DFT results

| Compound | Space group | Method | Remark | Magnetic moment [μB per formula unit] |
|---|---|---|---|---|
| Bi2RuAlO6 | No. 123 | PBE | another spin order may be lower | 0.73 |